Calculated properties

KMnPuSe3 [Cmcm] | r2SCAN+rVV10 | hole effective mass along the c axis: 3.1 m_0 | mh* (∥ a): 37 m_0
CaMgZnF6 [P-31c], holes | HSE06+SOC (remark: The holes are so heavy that they may hop rather than move in bands, which the calculation assumes) | thermoelectric power (TEP) at 600 K with doping of 1e+18 per cubic centimetre: 879 μV/K | thermoelectric power (TEP) at 600 K with doping of 1e+19 per cubic centimetre: 681 μV/K | thermoelectric power (TEP) at 600 K with doping of 1e+20 per cubic centimetre: 482 μV/K | thermoelectric power (TEP) at 600 K with doping of 1e+21 per cubic centimetre: 284 μV/K
KHC4O4Cl2 [P1] | DFT (r2SCAN) | max. polar LO freq.: 2132 cm⁻¹
X1-La2SiO5, O self-interstitial (O_i) | r2SCAN with HSE06 band edges | double donor level (2+/+) above Ev: 0.30 eV | double donor level (2+/+) below Ec: 5.93 eV | donor level (+/0) above Ev: 1.01 eV | donor level (+/0) below Ec: 5.23 eV | transition level (0/2−) above Ev: 2.98 eV | transition level (0/2−) below Ec: 3.26 eV
largely disordered AlSr on amorphous Al2O3 | r2SCAN with HSE06 band edges (remark: a learned potential made the glass; doubtful) | EF − Ev at the interface: 5.25 eV
Sc3Mg4Al [I4/mmm] | DFT (r2SCAN) (remark: the magnetic order is undecided) | max. atomic moment: 0.36 Bohr magnetons | saturation magnetisation μ_0M_s: 0.00 T | modulus of the electron spin polarization P(EF): 0.00 % | FM stabilisation energy against the most favourable competing order: -3 meV per magnetic atom
Ag2ThBr8 [C2/m] | r2SCAN+SOC | valence-band spin splitting Δv: 0.00 meV | coefficient α of the SOC-induced valence-band spin splitting: 0.00 eV Å | spin-splitting energy ΔE (CB): 0.00 meV | spin-splitting coefficient αCB: 0.00 eV Å
Au7P10I [P-31m], 300 K | DFT (r2SCAN) | lattice thermal conductivity along the a axis: 2.6 W/(m K) | κL,b: 2.6 W/(m K) | LTC along the c-axis: 4.3 W/(m K)